Simulation summary

Task: estimate the MS2 result for B2 LaHg.
Answer: cell volume V (Z = 1) 57.95 Å³

Q: What does r2SCAN meta-GGA give for V5Cr3 (P4/mmm)?
A: The cell volume V (8 atoms) is 99.49 Å³.

Task: estimate the r2SCAN meta-GGA result for WMoCo2 (Cmmm).
Answer: cell volume V 102.1 Å³ and number of formula units Z 2

Q: What does PET-OMat-S (machine-learned potential) give for La2FeIr4Ga3 (P-4m2) (remark: not the ground state)?
A: The cell volume V is 189.6 Å³ and the number of atoms in the cell is 10.

Task: estimate the GGA-PBE result for elemental silicon-II.
Answer: cell volume V (4 atoms) 61.57 Å³

Q: What does Tersoff (force field) give for Ge3Si7 (Imm2)?
A: The cell volume V is 415.3 Å³ and the number of atoms in the cell is 20.

Q: What does GGA-PBEsol give for InAlS3 (R3c)?
A: The cell volume V (hexagonal axes, Z = 6) is 577.4 Å³.

Q: What does r2SCAN+SOC give for Ag8In3Bi (R3m)?
A: The cell volume V (hexagonal axes, Z = 3) is 736.6 Å³.

Q: What does r2SCAN meta-GGA give for Y3CuO5 (P31m)?
A: The cell volume V (27 atoms) is 412.0 Å³.

Q: What does GGA-PBEsol give for alpha-titanium (P6_3/mmc)?
A: The cell volume V is 33.44 Å³ and the number of atoms in the cell is 2.

Task: estimate the r2SCAN+rVV10 result for Mg2HgZn2Se5 (Cmc2_1).
Answer: cell volume V 1003 Å³ and number of formula units Z 4

Q: What does r2SCAN meta-GGA give for Ba6Au3Sb (P21/m)?
A: The cell volume V (20 atoms) is 849.0 Å³.

Task: estimate the BLYP+D3(BJ) result for Mg2Pb3S4Se (Imm2).
Answer: cell volume V (Z = 2) 475.6 Å³

Task: estimate the r2SCAN meta-GGA result for layered LiRhO2 (R-3m).
Answer: cell volume V (hexagonal axes) 112.8 Å³ and number of atoms in the cell 12

Q: What does DFT-LDA give for GeSiCSn (R3m)?
A: The cell volume V (hexagonal axes, 12 atoms) is 200.0 Å³.

Task: estimate the r2SCAN+rVV10 result for Cs2NaPa3S8 (R3m).
Answer: cell volume V (hexagonal axes, 42 atoms) 1451 Å³

Task: estimate the r2SCAN+rVV10 result for Rb2S3 (Cmc21).
Answer: cell volume V (20 atoms) 589.2 Å³ and volume per atom 29.46 Å³

Q: What does r2SCAN meta-GGA give for Na2Cu2CrTe4 (C2/m)?
A: The cell volume V (Z = 2) is 442.8 Å³ and the volume per atom is 24.60 Å³.

Task: estimate the PBE+D3(BJ) result for Tl3Al3Se5Te (Cm).
Answer: cell volume V 682.0 Å³ and number of atoms in the cell 24

Task: estimate the GGA-PBEsol result for Nb4CuIn (I422).
Answer: cell volume V (Z = 2) 209.0 Å³

Task: estimate the HSE06 hybrid DFT result for CoPdSi (P4/nmm).
Answer: cell volume V (Z = 2) 74.24 Å³

Task: estimate the r2SCAN meta-GGA result for 2H-CuAlO2 (P63/mmc).
Answer: cell volume V (8 atoms) 79.04 Å³

Task: estimate the r2SCAN+D3(BJ) result for Ti2V2W3 (R-3m).
Answer: cell volume V (hexagonal axes, Z = 3) 314.8 Å³

Task: estimate the HSE06 hybrid DFT result for Nb2GaC (R3m).
Answer: cell volume V (hexagonal axes) 171.2 Å³, number of formula units Z 3 and volume per atom 14.27 Å³